DFT results

Within r2SCAN meta-GGA, the 193Ir Mössbauer resonance in MnRhIrPt in Pmmm is found to have an Ir isomer shift δ (vs. Ir metal) of 0.27 mm/s.
Within r2SCAN meta-GGA, the 193Ir Mössbauer spectrum of Ta3W2Ir in P4/mmm is found to have an Ir isomer shift δ (vs. Ir metal) of 1.37 mm/s.